DFT results

1. CuHg₂Zr (F4̄3m, cubic): PET-MAD-S 1.6 (machine-learned potential) unit-cell volume (16 atoms) 298.9 Å³, volume per atom 18.68 Å³
2. BaWO4 (Cmcm): DFT-r2SCAN unit cell volume (24 atoms) 462.2 Å³